First-principles data

When LaScH6 (#148) is calculated with r2SCANh, the cell volume (hexagonal axes, Z = 3) is 235.7 Å³.
We ran r2SCAN+rVV10 on LaScSb (#129) and found that its cell volume (Z = 2) is 170.2 Å³.
When MgGeO3 (#8) is calculated with PBE, the cell volume (Z = 4) is 224.7 Å³ and the volume per atom is 11.24 Å³.
We ran PBEsol on AgGaOTe (#160) and found that its cell volume (hexagonal axes, Z = 3) is 224.8 Å³.
When ZnBiP (#156) is calculated with r2SCAN, the cell volume is 64.18 Å³ and the number of atoms in the cell is 3.
We ran r2SCAN on Cs2CdZnF6 (#139) and found that its cell volume is 328.1 Å³, its number of formula units Z is 2 and its volume per atom is 16.40 Å³.
When RuFe3Ga4 (P4/mmm) is calculated with HSE06 (remark: doubtful: it relaxed to a cell whose proportions differ from the given one's by over 8%), the cell volume is 110.6 Å³ and the number of atoms in the cell is 8.
We ran r2SCAN on Ra7Mn6O19 (#12) and found that its cell volume (Z = 2) is 910.7 Å³ and its volume per atom is 14.23 Å³.
We ran r2SCAN on V3GaC2 (P63/mmc) and found that its cell volume (Z = 2) is 129.8 Å³.
When ZrPdGeSi (#31) is calculated with r2SCAN, the cell volume (8 atoms) is 132.7 Å³.
When RbHoF4 (#191) is calculated with r2SCAN+rVV10, the cell volume (18 atoms) is 329.8 Å³.
We ran PBE+D3 on HgZn2Se3 (#71) and found that its cell volume is 247.4 Å³ and its number of atoms in the cell is 12.
We ran r2SCAN+U on NiIn2O5 (#12) and found that its cell volume (32 atoms) is 362.6 Å³.
When ordered In0.625Al0.375As0.125P0.125Sb0.75 (#6) is calculated with PET-OMat-S (machine-learned potential), the cell volume (16 atoms) is 506.9 Å³.
When NbTeI (#12) is calculated with r2SCAN+rVV10, the cell volume (12 atoms) is 349.1 Å³ and the volume per atom is 29.09 Å³.
When AlNbO4 (#13) is calculated with r2SCAN, the cell volume is 120.4 Å³ and the number of formula units Z is 2.
When WC-type MoN is calculated with PET-MAD-S 1.6 (machine-learned potential), the cell volume (2 atoms) is 20.20 Å³ and the volume per atom is 10.10 Å³.
When CeSb5 (C2/m) is calculated with BEEF-vdW, the cell volume is 346.3 Å³, the number of formula units Z is 2 and the volume per atom is 28.86 Å³.
When TmPtSn (#189) is calculated with r2SCAN, the cell volume (9 atoms) is 188.7 Å³ and the volume per atom is 20.97 Å³.
When Tl2SnPbTe3 (Cm) is calculated with PBEsol, the cell volume is 466.8 Å³, the number of atoms in the cell is 14 and the volume per atom is 33.34 Å³.
When orthorhombic Fe3B (#62) is calculated with r2SCAN, the cell volume is 159.0 Å³, the number of atoms in the cell is 16 and the volume per atom is 9.940 Å³.
When 3R-MoSe2 (R3m) is calculated with r2SCAN, the cell volume (hexagonal axes, Z = 3) is 195.8 Å³.
When RuIn2 (Fddd) is calculated with PET-OMAD-S (machine-learned potential), the cell volume is 431.4 Å³ and the number of atoms in the cell is 24.
When mawbyite (H2PbFe2As2O10) is calculated with LDA (remark: doubtful), the cell volume is 368.5 Å³ and the number of atoms in the cell is 34.